Crystal & Symmetry & experiment & Functional & Remark & Result \\
\hline
orthorhombic Sr₃As₄ & No. 43 & - & r2SCAN+rVV10 & - & energy above the convex hull 0.0 meV/atom; E_coh per atom 3.75 eV/atom; calculated density 4.72 g/cm³ \\
NaMnScTe3 & Cmcm & - & r2SCAN+rVV10 & - & energy above the convex hull 46 meV/atom; E_coh per atom 3.80 eV/atom; calculated density 4.94 g/cm³; DFT+SOC formation energy -1.075 eV/atom \\
rhombohedral Ca₂ErUO₆ & No. 146 & - & r2SCAN+U & 4f levels left out & energy above the convex hull 1 meV/atom; calculated density 6.66 g/cm³; total magnetic moment without the 4f contribution 1 μB per formula unit \\
NaInSi2O6 & C2/c & density 4.13 g/cm³ (pyroxene, calculated from X-ray cell) & r²SCAN & - & energy above the convex hull 0.0 meV/atom; E_coh per atom 5.62 eV/atom; calculated density 4.13 g/cm³ \\
monoclinic Tl₃U₂VSe₆ & No. 12 & - & r2SCAN+rVV10 & - & energy above the convex hull 23 meV/atom; E_coh per atom 4.43 eV/atom; calculated density 8.03 g/cm³; DFT+SOC formation energy -1.034 eV/atom \\
LiBaPuO3 & P21/m & - & r²SCAN & - & energy above the convex hull 15 meV/atom; E_coh per atom 5.40 eV/atom; calculated density 7.51 g/cm³; DFT+SOC formation energy -2.830 eV/atom \\
monoclinic Ga₂AlCrS₆ & No. 15 & - & r²SCAN & - & energy above the convex hull 40 meV/atom; E_coh per atom 4.00 eV/atom; calculated density 3.61 g/cm³ \\
Ba8P5At & I-4 & - & r2SCAN+rVV10 & - & energy above the convex hull 0.0 meV/atom; calculated density 5.02 g/cm³; DFT+SOC formation energy -1.354 eV/atom \\
rhombohedral C₉H₂₁ClF₃N₃Si & No. 161 & - & r2SCAN+rVV10 & - & energy above the convex hull 133 meV/atom; E_coh per atom 4.26 eV/atom; calculated density 1.56 g/cm³ \\
beta-magnesium pyrophosphate & - & Mg2P2O7 (monoclinic, P21/c): density 3.058 g/cm³ & r²SCAN & - & energy above the convex hull 0.0 meV/atom; E_coh per atom 5.50 eV/atom; calculated density 3.15 g/cm³ \\
LiTa6O15 & Pmc21 & - & r²SCAN & - & energy above the convex hull 91 meV/atom; E_coh per atom 7.13 eV/atom; calculated density 7.57 g/cm³; DFT+SOC formation energy -2.943 eV/atom \\
rhombohedral Na₂HF & No. 166 & - & r²SCAN & - & energy above the convex hull 6 meV/atom; E_coh per atom 2.96 eV/atom; calculated density 2.14 g/cm³ \\